Computed values

Task: estimate the GGA-PBEsol result for GaAg2BTe4 [I-4, No. 82] (remark: doubtful).
Answer: mean high-frequency relative permittivity 12.38 and n_avg (long-wavelength limit, mean over directions) 3.518

Task: estimate the r2SCAN meta-GGA result for ordered In0.5Ga0.5Se [Cc, No. 9] (remark: doubtful).
Answer: mean high-frequency relative permittivity 9.446 and n_avg (long-wavelength limit, mean over directions) 3.073

Task: estimate the GGA-PBEsol result for GaTlLi2Te4 [I-4, No. 82] (uniaxially strained by +1% along [001]) (remark: doubtful).
Answer: mean high-frequency relative permittivity 9.014 and n_avg (long-wavelength limit, mean over directions) 3.002

Q: What does r2SCAN+D3(BJ)-ATM give for rubidium tetrafluoroaurate [Immm, No. 71]?
A: The mean high-frequency relative permittivity is 2.488 and the n_avg (long-wavelength limit, mean over directions) is 1.577.

Q: What does r2SCAN meta-GGA give for Zn2Ca2AsS2Cl [Imm2, No. 44] (remark: doubtful)?
A: The mean high-frequency relative permittivity is 6.964 and the n_avg (long-wavelength limit, mean over directions) is 2.639.

Task: estimate the DFT-LDA result for Mg2BN2Br [C2/c, No. 15] (at p = 4 GPa).
Answer: mean high-frequency relative permittivity 3.844 and n_avg (long-wavelength limit, mean over directions) 1.960

Task: estimate the r2SCAN meta-GGA result for C10F4N4S4 [P21/c, No. 14].
Answer: mean high-frequency relative permittivity 3.479 and n_avg (long-wavelength limit, mean over directions) 1.865

Q: What does r2SCAN meta-GGA give for KTl2InBr4 [P2/m] (-2.4% biaxial strain in the (100) plane)?
A: The mean high-frequency relative permittivity is 4.265 and the n_avg (long-wavelength limit, mean over directions) is 2.065.

Task: estimate the GGA-PBEsol result for VAg3S3Se [R3m, No. 160] (remark: doubtful).
Answer: mean high-frequency relative permittivity 6.455, κ_l,avg (300 K) 2.916 W m-1 K-1, in-plane (⊥ c) lattice thermal conductivity at 300 K 2.888 W m-1 K-1, κ_L along the c axis at 300 K 2.972 W m-1 K-1, average lattice thermal conductivity of the isotopically pure crystal at 300 K 2.922 W m-1 K-1 and n_avg (long-wavelength limit, mean over directions) 2.541

Q: What does GGA-PBEsol give for Na2CdSnS3Se [Cm] (remark: doubtful)?
A: The mean high-frequency relative permittivity is 4.817 and the n_avg (long-wavelength limit, mean over directions) is 2.195.

Q: What does r2SCAN meta-GGA give for ZrSnO4 [P212121]?
A: The mean high-frequency relative permittivity is 4.901 and the n_avg (long-wavelength limit, mean over directions) is 2.214.

Q: What does r2SCAN meta-GGA give for SrBa5SSe3Te2 [Cm, No. 8]?
A: The mean high-frequency relative permittivity is 4.926 and the n_avg (long-wavelength limit, mean over directions) is 2.220.